Calculated properties

CaMg2Pd2Ge2 (space group R-3m) by r²SCAN → absorption of a small sphere in water (400 to 700 nm) 24 μm²/μm³, absorption of a small sphere in water (700 to 1350 nm) 5.4 μm²/μm³
Ba2CaPt2 (space group Immm) by r²SCAN → absorption of a small sphere in water (400 to 700 nm) 20 μm²/μm³, absorption of a small sphere in water (700 to 1350 nm) 9.2 μm²/μm³